Simulation summary

orthorhombic KNiO₂ in Cmcm, no. 63 | r2SCAN+rVV10 | ρ 3.23 g/cm^3 | cohesive energy Ec 4.23 eV atom⁻¹
Cd3PI3 in Pm | r2SCAN+rVV10 | ρ 5.02 g/cm^3 | E_compound − E_competing phases 12 meV atom⁻¹ | cohesive energy Ec 2.20 eV atom⁻¹
monoclinic LiMnS₂ in C2/m, no. 12 | DFT (r2SCAN) | ρ 3.19 g/cm^3 | cohesive energy Ec 3.84 eV atom⁻¹
monoclinic CaNa₂O₄Pb in P2/c, no. 13 | DFT (r2SCAN) | ρ 5.67 g/cm^3 | cohesive energy Ec 4.21 eV atom⁻¹
rhombohedral IMn₃NSn₂ in R3m, no. 160 | DFT (PBEsol) | ρ 8.021 g/cm^3 | mean NN distance 2.174 angstrom | lattice parameter a 5.450 angstrom | lattice parameter c 13.11 angstrom | average Mn-site bond length (first coordination sphere) 1.892 angstrom
tetragonal Ba₂Se₄Zr in I4/mmm, no. 139 | r2SCAN+rVV10 | ρ 5.18 g/cm^3 | cohesive energy Ec 5.08 eV atom⁻¹
LiDyS2 in R-3m | DFT (r2SCAN) | ρ 4.77 g/cm^3 | E_compound − E_competing phases -53 meV atom⁻¹
CsBr2F in P4/mmm | r2SCAN+rVV10 | ρ 4.03 g/cm^3 | E_compound − E_competing phases -6 meV atom⁻¹ | cohesive energy Ec 2.67 eV atom⁻¹
tetragonal Ag₄O₄Si in P4₂/n, no. 86 | DFT (PBE) | ρ 6.36 g/cm^3 | E_compound − E_competing phases 24 meV atom⁻¹ | cohesive energy Ec 3.98 eV atom⁻¹
rhombohedral AgInS₂ in R3̄m, no. 166 | DFT (r2SCAN) | ρ 5.97 g/cm^3 | E_compound − E_competing phases 47 meV atom⁻¹; vs lab value: AgInS2 (chalcopyrite, I-42d): density = 5 g/cm³ (low-temperature form)
tetragonal H₅TcY₂ in I4mm, no. 107 | DFT (r2SCAN) | ρ 5.21 g/cm^3 | E_compound − E_competing phases 33 meV atom⁻¹ | cohesive energy Ec 3.90 eV atom⁻¹ | N(EF) 0.05 per eV per atom
hexagonal P₃Pa₃Pt₂Rh in P6̄m2, no. 187 | DFT (r2SCAN) | ρ 12.64 g/cm^3 | E_compound − E_competing phases -1 meV atom⁻¹ | cohesive energy Ec 6.36 eV atom⁻¹ | N(EF) 0.68 per eV per atom
monoclinic CrNbO₆V in C2, no. 5 | r2SCAN+rVV10 | ρ 5.29 g/cm^3 | E_compound − E_competing phases 101 meV atom⁻¹ | cohesive energy Ec 6.25 eV atom⁻¹
trigonal BaO₂Zn in P3₁21, no. 152 | r2SCAN+rVV10 | ρ 5.88 g/cm^3 | E_compound − E_competing phases 7 meV atom⁻¹ | cohesive energy Ec 4.71 eV atom⁻¹
hexagonal AgLu₃Se₇Si in P6₃, no. 173 | r2SCAN+rVV10 | ρ 7.51 g/cm^3 | E_compound − E_competing phases 63 meV atom⁻¹ | cohesive energy Ec 4.78 eV atom⁻¹
tetragonal MgNa₂P in P4/nmm, no. 129 | DFT (PBEsol) | ρ 1.69 g/cm^3 | N(EF) 0.15 per eV per atom
Mn3Mo2F12 in R-3 | DFT (r2SCAN) | ρ 4.22 g/cm^3 | E_compound − E_competing phases 58 meV atom⁻¹ | cohesive energy Ec 4.55 eV atom⁻¹
tetragonal K₄SbTe₇ in P4̄m2, no. 115 | r2SCAN+rVV10 | ρ 4.35 g/cm^3 | E_compound − E_competing phases 124 meV atom⁻¹ | cohesive energy Ec 2.62 eV atom⁻¹ | N(EF) 0.35 per eV per atom
orthorhombic CaF₇Ta in Imma, no. 74 | DFT (r2SCAN) | ρ 3.41 g/cm^3 | cohesive energy Ec 5.51 eV atom⁻¹
CaAuIn2 in Cmcm | r2SCAN+rVV10 | ρ 8.34 g/cm^3 | E_compound − E_competing phases -23 meV atom⁻¹ | cohesive energy Ec 3.47 eV atom⁻¹ | N(EF) 0.26 per eV per atom
FeB-type LaSi | DFT (r2SCAN) | ρ 5.35 g/cm^3 | E_compound − E_competing phases 13 meV atom⁻¹ | N(EF) 0.81 per eV per atom; vs lab value: density = 5.386 g/cm³ (orthorhombic, X-ray density)
Ni4AlSi in P-6 | DFT (r2SCAN) | ρ 7.30 g/cm^3 | E_compound − E_competing phases 59 meV atom⁻¹ | cohesive energy Ec 4.95 eV atom⁻¹ | N(EF) 0.54 per eV per atom
orthorhombic CuF₄Li in P2₁2₁2, no. 18 | DFT (r2SCAN) | ρ 4.01 g/cm^3 | E_compound − E_competing phases -11 meV atom⁻¹ | cohesive energy Ec 3.69 eV atom⁻¹
GdReO4Cl2 in C2/m | DFT (r2SCAN) | ρ 4.20 g/cm^3 | E_compound − E_competing phases 21 meV atom⁻¹ | cohesive energy Ec 5.41 eV atom⁻¹